Simulation summary

Sc2Mg2PdPt2Zn (P-4m2), (001) surface, ending in half a plane of PtZn over ScMg
functional: r²SCAN
workfunction: 3.90 eV

Cr3Mn4 (I4/mmm), (101) surface, 8.2 Å film
functional: rev-vdW-DF2
workfunction: 4.52 eV